DFT results

thoreaulite (SnTa2O6)
functional: HSE06
formation energy: -2.58 eV/atom

MgMnSi2O6 (Pbca)
functional: r²SCAN+U
formation energy: -2.94 eV/atom